DFT results

We ran r²SCAN+U on triclinic Ca4RhV3O12 in P-1 and found that its cell volume is 216.6 Å³, its number of atoms in the cell is 20 and its volume per atom is 10.83 Å³.
When orthorhombic Mo2ZrN in Cmmm is calculated with MACE-MPA-0 (machine-learned potential), the cell volume is 116.9 Å³ and the number of formula units Z is 2.
We ran PBE+D3(BJ) on rhombohedral PbGeAs2 in R3m and found that its cell volume (hexagonal axes) is 360.0 Å³ and its number of atoms in the cell is 12.
When tetragonal LiCuMn5Te8 in P-42m is calculated with r²SCAN, the cell volume is 456.3 Å³ and the number of formula units Z is 1.
When ScGe in P21/m is calculated with HSE, the cell volume (4 atoms) is 76.07 Å³.
We ran r²SCAN+U on RbAgCrF6 in F-43m and found that its cell volume (Z = 4) is 605.9 Å³.
We ran MACE-MPA-0 (machine-learned potential) on tetragonal ScTiPd4Al2 in P4/mmm and found that its cell volume is 126.8 Å³, its number of atoms in the cell is 8 and its volume per atom is 15.86 Å³.
When monoclinic ordered BaSn0.75Ge2.25 in Cm is calculated with HSE, the cell volume is 845.6 Å³, the number of atoms in the cell is 32 and the volume per atom is 26.42 Å³.
When tetragonal In5BP2As4 in P4mm is calculated with GGA-PBEsol, the cell volume (12 atoms) is 252.6 Å³ and the volume per atom is 21.05 Å³.
When orthorhombic ThTc2B2 in Fddd is calculated with GGA-PBEsol, the cell volume is 598.4 Å³, the number of atoms in the cell is 40 and the volume per atom is 14.96 Å³.
When MgTa2C3 in C2/m is calculated with r²SCAN, the cell volume (Z = 4) is 270.0 Å³.
When Cd2HgTe3 in I-4m2 is calculated with PET-OMat-S+D3(BJ) (machine-learned potential), the cell volume is 418.7 Å³ and the number of atoms in the cell is 12.
When TaVTi2Se8 in P-1 is calculated with rVV10, the cell volume is 268.2 Å³, the number of atoms in the cell is 12 and the volume per atom is 22.35 Å³.
When wurtzite AlSb in P63mc is calculated with r²SCAN, the cell volume (Z = 2) is 118.2 Å³.
When orthorhombic Mg2CdZnTe4 in Pmm2 is calculated with r²SCAN+D3(BJ)-ATM, the cell volume (8 atoms) is 258.4 Å³.
When rhombohedral Ba4MgTe5 in R-3m is calculated with r²SCAN, the cell volume (hexagonal axes, 30 atoms) is 1204 Å³ and the volume per atom is 40.12 Å³.